## lanthanum silicide La2Si3 [Imm2, no. 44]
GGA-PBEsol results
volume per atom: 24.2 Å³/atom

## TiO2(101) (P42/mnm)/ZnV2O6(001) junction
r2SCAN+rVV10 results
work of separation: 1.41 J/m^2
d_min (film–substrate): 1.86 Å
interface dipole: 0.935 eV

## pyrite-type tin(IV) oxide(110), outermost layer O, subsurface Sn2O2, from the bulk band edges
r²SCAN results
surface ionization potential (IP): 7.52 eV
experiment: SnO2 (P42/mnm): surface ionisation energy = 8.6 eV

## silver iron tin selenide Ag2FeSnSe4 [Pmn21, no. 31], Sb_Sn, sublattice concentration 1/4
MACE-MPA-0 (machine-learned potential) results
energy of substitution: 0.73 eV

## molybdic anhydride-II
HSE results
absorption edge at α = 10 μm⁻¹: 4.321 eV
reflectivity R(λ = 589 nm): 17.36 %
index of refraction n for 589 nm light: 2.428
589 nm extinction coefficient: 0.000
index of refraction n for 193 nm light: 1.895
193 nm extinction coefficient: 1.750
experiment: MoO3 (Pnma): refractive index = 2.3

## strontium copper silicide SrCuSi [P-6m2, no. 187]
r²SCAN results
magnitude of CQ(Cu): 18.2 MHz
Cu NQR frequency ν_NQR (highest line): 9.08 MHz
Vzz(Si): -0.93 ×10²¹ V/m²
asymmetry parameter of the electric field gradient at Si: 0.00

## Sc2Ag2Al intermetallic [Cmmm, no. 65]
r²SCAN results
Vzz(Al): 1.97 ×10²¹ V/m²
asymmetry parameter of the electric field gradient at Al: 0.28
magnitude of CQ(Al): 6.97 MHz
Al NQR frequency ν_NQR (highest line): 2.06 MHz

## Ti4Co9 intermetallic [R-3m, no. 166]
r2SCAN + SOC results
spin magnetization μ₀M: 0.79 T